DFT results

Co4O(PO4)2Cl in P-1; r2SCAN+U; formation enthalpy: -1.8 eV/atom
Ta2TcFe in Fm-3m; DFT-PBE; formation enthalpy: -0.3 eV/atom